First-principles data

- Zr<sub>3</sub>ON [No. 148]: DFT-r2SCAN second-order elastic constant C<sub>11</sub> 352 GPa, second-order elastic constant C<sub>12</sub> 111 GPa, second-order elastic constant C<sub>13</sub> 122 GPa, second-order elastic constant C<sub>33</sub> 337 GPa, second-order elastic constant C<sub>44</sub> 106 GPa, second-order elastic constant C<sub>14</sub> -10.5 GPa
- Y<sub>3</sub>Pd<sub>4</sub>Al<sub>7</sub> [No. 12]: DFT-r2SCAN second-order elastic constant C<sub>11</sub> 172 GPa, second-order elastic constant C<sub>12</sub> 83.1 GPa, second-order elastic constant C<sub>13</sub> 63.0 GPa, second-order elastic constant C<sub>22</sub> 178 GPa, second-order elastic constant C<sub>23</sub> 89.9 GPa, second-order elastic constant C<sub>33</sub> 163 GPa
- CsLuS<sub>2</sub> [No. 166]: r²SCAN+rVV10 second-order elastic constant C<sub>11</sub> 93.7 GPa, second-order elastic constant C<sub>12</sub> 24.5 GPa, second-order elastic constant C<sub>13</sub> 27.3 GPa, second-order elastic constant C<sub>33</sub> 105 GPa, second-order elastic constant C<sub>44</sub> 30.2 GPa, second-order elastic constant C<sub>14</sub> 11.3 GPa
- vlodavetsite (Ca<sub>2</sub>Al(SO<sub>4</sub>)<sub>2</sub>ClF<sub>2</sub>·4H<sub>2</sub>O): DFT-r2SCAN second-order elastic constant C<sub>11</sub> 90.9 GPa, second-order elastic constant C<sub>12</sub> 5.4 GPa, second-order elastic constant C<sub>13</sub> 24.3 GPa, second-order elastic constant C<sub>33</sub> 146 GPa, second-order elastic constant C<sub>44</sub> 16.8 GPa, second-order elastic constant C<sub>66</sub> 15.6 GPa
- Y<sub>6</sub>Pd<sub>5</sub>Cu [No. 65]: DFT-r2SCAN second-order elastic constant C<sub>44</sub> 31.2 GPa, second-order elastic constant C<sub>55</sub> 31.4 GPa, second-order elastic constant C<sub>66</sub> 37.3 GPa
- Sr<sub>2</sub>ZnSi<sub>2</sub> [No. 12]: DFT-r2SCAN second-order elastic constant C<sub>11</sub> 81.7 GPa, second-order elastic constant C<sub>12</sub> 23.0 GPa, second-order elastic constant C<sub>13</sub> 28.1 GPa, second-order elastic constant C<sub>22</sub> 102 GPa, second-order elastic constant C<sub>23</sub> 23.1 GPa, second-order elastic constant C<sub>33</sub> 105 GPa
- Mg<sub>4</sub>Rh<sub>2</sub>CuAu [No. 166]: DFT-r2SCAN (remark: elastically unstable) second-order elastic constant C<sub>11</sub> 179 GPa, second-order elastic constant C<sub>12</sub> 85.9 GPa, second-order elastic constant C<sub>13</sub> 57.6 GPa, second-order elastic constant C<sub>33</sub> 207 GPa, second-order elastic constant C<sub>44</sub> 17.2 GPa, second-order elastic constant C<sub>14</sub> -41.1 GPa
- Li<sub>2</sub>SrGeS<sub>4</sub> [No. 121]: DFT-r2SCAN second-order elastic constant C<sub>11</sub> 88.3 GPa, second-order elastic constant C<sub>12</sub> 28.6 GPa, second-order elastic constant C<sub>13</sub> 30.6 GPa, second-order elastic constant C<sub>33</sub> 56.4 GPa, second-order elastic constant C<sub>44</sub> 27.0 GPa, second-order elastic constant C<sub>66</sub> 29.0 GPa
- Li3AlF6 [Pna21]: DFT-r2SCAN second-order elastic constant C<sub>44</sub> 45.0 GPa, second-order elastic constant C<sub>55</sub> 30.8 GPa, second-order elastic constant C<sub>66</sub> 36.7 GPa
- Rb<sub>2</sub>SrP<sub>2</sub>O<sub>7</sub> [No. 15]: DFT-r2SCAN second-order elastic constant C<sub>44</sub> 18.7 GPa, second-order elastic constant C<sub>55</sub> 24.6 GPa, second-order elastic constant C<sub>66</sub> 22.3 GPa, second-order elastic constant C<sub>15</sub> -11.6 GPa, second-order elastic constant C<sub>25</sub> 10.5 GPa, second-order elastic constant C<sub>35</sub> -4.1 GPa
- LiSbF<sub>6</sub> [No. 148]: DFT-r2SCAN second-order elastic constant C<sub>15</sub> -0.1 GPa
- Hf<sub>2</sub>ZrAl<sub>2</sub> [No. 127]: DFT-r2SCAN second-order elastic constant C<sub>11</sub> 214 GPa, second-order elastic constant C<sub>12</sub> 62.9 GPa, second-order elastic constant C<sub>13</sub> 86.3 GPa, second-order elastic constant C<sub>33</sub> 169 GPa, second-order elastic constant C<sub>44</sub> 106 GPa, second-order elastic constant C<sub>66</sub> 82.0 GPa